DFT results

Within PET-OMAD-S (machine-learned potential), ordered ZnS0.8Se0.2 (I-4, #82) is found to have a volume of 19.8 Å^3/atom.

Within r2SCAN, Li2B6O9F2 (Cc, #9) is found to have a maximum phonon frequency of 1576 cm-1, a frequency of the uppermost LO branch as q → 0 of 1576 cm-1, a phonon band center of 638 cm-1, a Debye temperature ΘD based on the mean phonon frequency ⟨ω⟩ of 1223 K, a largest gap in the phonon spectrum of 63 cm-1 and a zero-point vibrational energy (ZPVE) of 118.6 meV atom⁻¹.

Within r²SCAN+U, Rb2Ca2NpO6 (rubidium calcium neptunium oxide) (C2/m, #12) is found to have a magnitude of e²qQ/h at the Ca site of 3.34 MHz and a position of the highest-frequency peak in the calcium NQR spectrum of 0.714 MHz.

Within r²SCAN+rVV10, Ba2MnGaTe5 (barium manganese gallium telluride) (Cmc21, #36) (remark: metallic, and in good metals electrons carry most of the heat) is found to have a bulk/shear modulus ratio of 2.07, a longitudinal wave speed cL of 2.91 km s⁻¹, a speed of sound (transverse waves) of 1.58 km s⁻¹, a vm of 1.76 km s⁻¹, a ΘD of 162 K and a minimal lattice thermal conductivity (k_min) of 0.32 W/m·K.

Within r²SCAN+rVV10, BaLa2Te4 (barium lanthanum telluride) (Pnma, #62) is found to have an elastic stiffness C11 of 58.9 GPa, an elastic stiffness C12 of 25.7 GPa, an elastic stiffness C13 of 23.9 GPa, an elastic stiffness C22 of 66.1 GPa, an elastic stiffness C23 of 32.2 GPa and an elastic stiffness C33 of 61.3 GPa.

SrMg2CrN4 (strontium magnesium chromium nitride) (Pmn21, #31) (at 600 kelvin) was studied in r2SCAN, where its cubic anharmonic force as a percentage of the harmonic force at classical thermal displacements equals 21, its percentage share of four-phonon interactions in the scattering of heat-conducting phonons equals 8 and its off-diagonal contribution to lattice thermal conductivity in percent equals 14.

Sr2AlHO3 (I4mm) was studied in r²SCAN shifted to the HSE06 gap, where its direct absorption edge (α = 1 μm⁻¹) equals 5.94 eV, its calculated absorption onset relative to the band gap equals 0.70 eV, its direct absorption edge (α = 10 μm⁻¹) equals 6.28 eV, its absorption coefficient at 589 nm from direct transitions equals 0.00 per μm and its ideal solar cell efficiency η (thickness L = 0.5 μm, direct absorption) equals 0.0 %.

Within r2SCAN, the (101) surface of LiBeAs (P4/nmm) (ending in Li over Be, from the bulk band edges) is found to have a surface IP of 3.45 eV.

Within HSE06, ordered Cd0.25Hg0.75Se (I-42m, #121) is found to have a calculated occupied-unoccupied gap of 0.174 eV.

A pair made of tellurium at the arsenic position and beryllium at the aluminum position in zinc blende aluminum arsenide was studied in HSE06, where its binding energy (energy released on pairing) for Be_Al⁻ + Te_As⁺ ⇌ (Be_Al–Te_As)⁰ equals 0.63 eV.

A neutral titanium vacancy defect in Ti-Cr-Al compound TiCrAl6 (P4/mmm, #123) (32-atom supercell) was studied in SCAN+rVV10, where its density of states within about 0.4 eV of the Fermi energy equals 0.401 states/eV per atom, its spin polarization near EF equals -15.82 %, its net magnetic moment of the simulation cell (spin only) equals 10.23 μ_B and its maximum local spin moment equals 2.984 μ_B.

Al2SeS2 (C2/m, #12) (at 300 kelvin) was studied in r²SCAN+rVV10, where its median heat-carrier speed in the least thermally conductive direction equals 1.4 km s⁻¹ and its median lifetime of phonons carrying heat along the worst-conducting direction equals 12 ps.

Within r2SCAN, Ba2RhIr3Sn4 (P-4m2) is found to have a shear modulus of 28.1 GPa, an E-modulus of 77.1 GPa, a ν of 0.37, a crystal density of 10.2 g/cc, a bulk modulus −V(∂P/∂V) of 102 GPa and a universal anisotropy index A^U of 0.43.

Hf2N2S (P-3m1) was studied in r²SCAN + SOC, where its intrinsic electrical conductivity divided by the relaxation time at 600 K equals 3.7e-05 ×10¹⁸ per Ω m s and its intrinsic electrical conductivity divided by the relaxation time at 900 K equals 0.0033 ×10¹⁸ per Ω m s.

Within HSE06 + SOC, holes in MgS2 (Pa-3) is found to have a Seebeck coefficient S at T = 300 K and doping concentration 1e+18 cm⁻³ of 649 uV/K, a Seebeck coefficient S at T = 300 K and doping concentration 1e+19 cm⁻³ of 451 uV/K, a Seebeck coefficient S at T = 300 K and doping concentration 1e+20 cm⁻³ of 255 uV/K and a Seebeck coefficient S at T = 300 K and doping concentration 1e+21 cm⁻³ of 81 uV/K.

Within WC, CsAu3Se2 (cesium gold selenide) (P-3m1, #164) (remark: doubtful: it includes the strain energy of another functional's geometry) is found to have an E_f of -0.37 eV per atom.

As measured, Ca3Mn2Ge3O12 (I41/a) has a size of the birefringence of 0.011 (tetragonal garnet, single crystal, at 632.8 nm, nz - ny, light along [100], low temperature antiferromagnetic state, approximate). tetragonal Ca3Mn2Ge3O12 garnet was studied in r²SCAN+U shifted to the HSE06 gap, where its n(0) equals 1.91, its ion-clamped dielectric constant equals 3.65, its refractive index n (λ = 589 nm) equals 1.97, its optical birefringence (λ → ∞) equals 0.010, its birefringence Δn at 589 nm equals 0.015 and its Abbe number (νd) equals 15.

Within r2SCAN, Ba(OH)F (Pmn21) is found to have a density of states effective mass for electrons of 0.51 mₑ, a conduction band effective density of states Nc at 300 K of 9e+18 per cm³, an energy distance from the lowest conduction band to the next of 1.11 eV, a hole mass of 12 mₑ, a valence-band density-of-states effective mass of 15 mₑ and an effective density of states in the valence band at 300 K of 1.4e+21 per cm³.

Within r²SCAN with HSE06 band edges, thulium at the magnesium position in CaTi2O4-type magnesium aluminate (remark: further charges may be stable) is found to have a luminescence band width at 300 K for capture of a hole by the defect with charge 0 of 0.79 eV.

Within r²SCAN + SOC, tetragonal lead(II) oxide is found to have an undoped Seebeck coefficient at 900 K in the density-of-states scattering model of -811 uV/K.

Sr2CuO2(CO3) (I-42m, #121) was studied in r²SCAN+U, where its distance to the convex hull equals 28 meV atom⁻¹ and its crystal density equals 4.78 g/cc.

Within r2SCAN, Ta5Al3C (tantalum aluminum carbide) (P63/mcm, #193) is found to have an E_f of -0.41 eV per atom.

Within r²SCAN+rVV10, LiAgCdSiS4 (I-4, #82) is found to have a crystal density of 3.79 g/cc, a formation energy with respect to competing phases of -3 meV atom⁻¹ and a cohesive energy of 3.76 eV per atom.

MnInGaF6 (manganese indium gallium fluoride) (P312, #149) was studied in r²SCAN+U, where its u_rms,∥c(Mn, 298 K) equals 0.182 Å, its square root of the mean-square displacement (MSD) of Mn along an axis normal to c at 298 K equals 0.124 Å, its u_rms,∥c(In, 298 K) equals 0.190 Å, its square root of the mean-square displacement (MSD) of In along an axis normal to c at 298 K equals 0.186 Å, its u_rms,∥c(Ga, 298 K) equals 0.165 Å and its square root of the mean-square displacement (MSD) of Ga along an axis normal to c at 298 K equals 0.121 Å.

Within r²SCAN+rVV10, hexagonal Ti3SiC2 (0001) on cubic InP (110), coincidence cell 3 is found to have a shortest interfacial contact distance of 2.40 Å and an interface dipole Δ of 0.430 eV.

Within r2SCAN, CaZn5 (P6/mmm) is found to have a phonon energy ħω below which 50% of the resistivity ρ(77 K) arises of 11 meV.

Within r2SCAN, SrCu(SeO3)2 (C2/c) is found to have a magnitude of e²qQ/h at the Cu site of 31.9 MHz, a position of the highest-frequency peak in the copper NQR spectrum of 16.1 MHz, a main component Vzz of the EFG tensor at Se of -34.6 ×10²¹ V/m² and a ηQ(Se) of 0.14.

W2GaC (tungsten gallium carbide) (R3m, #160) was studied in r²SCAN+SOC, where its density of states within about 0.2 eV of the Fermi energy equals 0.556 states/eV per atom and its average electron speed at the Fermi level equals 3.756 10⁵ m/s.

barium selenite (BaSeO3) (P21/m, #11) was studied in r2SCAN, where its volume equals 17.5 Å^3/atom.

MgCoPd6 (P4/mmm) was studied in r2SCAN, where its K0 equals 155 GPa.

Within r2SCAN, a (010)-oriented surface of thulium pentaphosphide (TmP5) (P21/m, #11) (top layer TmP, then P, from the bulk band edges) (remark: 4f levels left out) is found to have a CBM depth below vacuum of 4.18 eV.

lithium zirconium nitride (Li2ZrN2) (P-3m1, #164) (at 300 kelvin) was studied in r2SCAN, where its lattice thermal conductivity along the a axis within a single 100 nm grain equals 11 W/m·K, its intragrain lattice thermal conductivity along b for a grain size of 100 nm equals 11 W/m·K and its κL along c in a single 100 nm grain equals 5.0 W/m·K.